When Ti$_{3}$HfLa$_{4}$O$_{14}$ [No. 166] is calculated with PW91, the volume of the conventional unit cell (hexagonal axes) is 889.4 Å³, the number of atoms in the cell is 66 and the volume per atom is 13.48 Å³.